DFT results

1. Cr5 Se8 in C2/m, No. 12: optB88-vdW net moment 0.00 μB/formula unit
2. Cs1 Cu1 Mo1 S4 in I-4, No. 82: DFT (r2SCAN) net moment 0.00 μB/formula unit
3. Bi1 Te4 V1 in C2/m, No. 12: DFT (r2SCAN) (remark: another spin order may be lower) net moment 1.52 μB/formula unit
4. Cu1 Fe1 Pd2 in P4/mmm, No. 123: DFT (r2SCAN) (remark: other calculations of this phase find no net moment) net moment 3.76 μB/formula unit